formula  symmetry  theory  remark  result
F6Li3Lu  #149  r2SCAN+rVV10  -  volume of the conventional unit cell 105.3 Å³; number of atoms in the cell 10
Ca5Pd3Sb2  #166  PBEsol  -  cell volume V (hexagonal axes, Z = 3) 697.2 Å³; volume per atom 23.24 Å³
rock-salt MgS  Fm-3m  r2SCANh  -  unit-cell volume 140.5 Å³; number of atoms in the cell 8
AlB5P6  #189  GFN1-xTB (tight binding)  -  unit cell volume 209.7 Å³; number of atoms in the cell 12
MoSSe3W  #156  GFN1-xTB (tight binding)  -  conventional cell volume 112.4 Å³; number of formula units Z 1; volume per atom 18.73 Å³
AgAs4Co  #166  PBE  -  cell volume V (hexagonal axes, 18 atoms) 335.4 Å³
CdCo2Sb2P6O24  R-3  PBE  -  conventional cell volume (hexagonal axes) 1372 Å³; number of atoms in the cell 105
LiSe2Y  #166  HSE06  -  cell volume (hexagonal axes, Z = 3) 276.2 Å³
UN (uranium nitride)  #166  r2SCAN  -  volume of the conventional unit cell (hexagonal axes) 88.80 Å³; number of formula units Z 3; volume per atom 14.80 Å³
Co9Ni7H4  P-3m1  r2SCAN  -  cell volume V (20 atoms) 178.6 Å³; volume per atom 8.930 Å³
Br2HgI6Pb3  #12  r2SCAN+rVV10  -  volume of the conventional unit cell (Z = 2) 960.7 Å³; volume per atom 40.03 Å³
SiC (silicon carbide)  #44  PBE  -  volume of the unit cell (Z = 10) 213.5 Å³
In3N8Sc2Y3  #8  PBEsol  -  volume of the unit cell (Z = 2) 412.4 Å³
FeMn4Ge3  P4/mmm  PBEsol  -  unit cell volume 95.35 Å³; number of formula units Z 1
MgZn4O5  P63mc  MACE-MPA-0 (machine-learned potential)  -  conventional cell volume 247.3 Å³; number of formula units Z 2
N2PU2  #164  r2SCAN  -  cell volume (5 atoms) 82.60 Å³
CuPtWZn  #216  HSE06  -  unit cell volume 228.8 Å³; number of atoms in the cell 16
CdGeNa2Se4  #121  PET-OMat-S (machine-learned potential)  -  conventional cell volume (Z = 2) 403.7 Å³
Co7Mo  #187  HSE12s  doubtful: the cell isn't fully relaxed  unit cell volume 112.9 Å³; number of formula units Z 1; volume per atom 14.11 Å³
Ni4Sn  #74  r2SCAN  -  unit-cell volume (20 atoms) 245.8 Å³
AsNb3P5Ta2V  #8  PBEsol  -  unit cell volume (Z = 2) 369.0 Å³
La2O4Sr  #227  r2SCAN  -  volume of the conventional unit cell (Z = 8) 1099 Å³
TaP  P-6m2  PET-MAD-S 1.6 (machine-learned potential)  -  volume of the unit cell (2 atoms) 31.41 Å³
Bi2CaN6Zn3  #1  r2SCAN  -  unit cell volume (Z = 1) 177.0 Å³
Br3Cl2Ge2Rb  #40  r2SCAN+rVV10  -  cell volume V (Z = 4) 986.6 Å³
Ag3TaTe4  #215  r2SCAN+rVV10  -  unit cell volume (Z = 1) 256.4 Å³
WSiC2  P3m1  rev-vdW-DF2  -  cell volume V (8 atoms) 93.01 Å³
Ca2AuP  Cm  r2SCAN  -  cell volume V (Z = 2) 215.8 Å³
C5Ge3Si8  #8  r2SCAN  -  volume of the unit cell (32 atoms) 438.7 Å³
Au6BiCd  #25  PBEsol  -  volume of the unit cell (Z = 1) 149.7 Å³; volume per atom 18.71 Å³
Bi2Mg  #63  r2SCAN+rVV10  -  volume of the conventional unit cell 339.4 Å³; number of formula units Z 4
BeS4TeZn4  #160  vdW-DF3-opt2  -  cell volume V (hexagonal axes, Z = 3) 605.7 Å³